Calculated properties

Within r²SCAN, Ag2MnPbTe4 (silver manganese lead telluride) [#121] is found to have a conventional cell volume of 538.6 Å³ and a number of atoms in the cell of 16.
Within r²SCAN, Co3SnGe2 [P6/mmm] is found to have a conventional cell volume (6 atoms) of 85.80 Å³.
CaSi2 (calcium silicide) [#212] was studied in HISS, where its conventional cell volume equals 256.4 Å³, its number of atoms in the cell equals 12 and its volume per atom equals 21.37 Å³.
wurtzite-stannite Cu2CdGeS4 [Pmn21] was studied in PBEsol, where its conventional cell volume (Z = 2) equals 311.4 Å³.
Sr4Ir2Pt2C3N [#69] was studied in r²SCAN, where its conventional cell volume equals 937.8 Å³ and its number of formula units Z equals 4.
Within HISS, KHTe [#1] (remark: doubtful) is found to have a conventional cell volume (6 atoms) of 178.3 Å³ and a volume per atom of 29.71 Å³.
Fe4RuCoAl6 intermetallic [#65] was studied in PBEsol, where its conventional cell volume (24 atoms) equals 283.4 Å³.
Within PBEsol, CuCd2InS4 (copper cadmium indium sulfide) [#121] is found to have a conventional cell volume (16 atoms) of 362.2 Å³.
ordered Zr0.25Hf0.75O2 [#21] was studied in SevenNet-l3i5+D3(BJ) (machine-learned potential), where its conventional cell volume (24 atoms) equals 339.7 Å³.
MgTaRh2 intermetallic [#225] was studied in r²SCAN, where its conventional cell volume equals 244.2 Å³, its number of atoms in the cell equals 16 and its volume per atom equals 15.26 Å³.
Within r²SCAN, CrPSe3 [#12] is found to have a conventional cell volume (20 atoms) of 480.8 Å³ and a volume per atom of 24.04 Å³.
RbMoO3Cl [#11] was studied in PBEsol (remark: doubtful: it relaxed to a cell whose proportions differ from the given one's by over 8%), where its conventional cell volume equals 271.6 Å³ and its number of atoms in the cell equals 12.